Calculated properties

PBE gives TiBe3 (R-3m) a net magnetic moment of 0.74 μB/formula unit.

r2SCAN+rVV10 gives trigonal dithallium sulfide (P-3m1, #164) a net magnetic moment per formula unit of 0.00 μB.

r2SCAN gives monoclinic K2Hf2O5 (C2/m, #12) a magnetic moment per formula unit of 0.00 μB.

r2SCAN+rVV10 gives K2PdO2 (Immm) a net magnetic moment of 0.00 μB/formula unit.